Calculated properties

monoclinic dicalcium germanate (space group #14) was studied in SCAN, where its computed bandgap energy equals 4.31 eV. trigonal Al2CaC2 (space group #164) was studied in HSE06 hybrid DFT, where its computed bandgap energy equals 1.60 eV.